Computed values

BaWO4-II
functional: hybrid DFT (HSE06)
unit-cell volume (48 atoms): 731.5 Å³
volume per atom: 15.24 Å³

monoclinic MoW3 in #10
functional: DFT-PBEsol
unit cell volume: 62.42 Å³
number of atoms in the cell: 4

orthorhombic Al2O3 in #36
functional: DFT (r2SCAN)
unit cell volume: 262.8 Å³
number of atoms in the cell: 20
volume per atom: 13.14 Å³

tetragonal ZrTa2N in #129
functional: DFT-PBEsol
unit cell volume (Z = 2): 120.5 Å³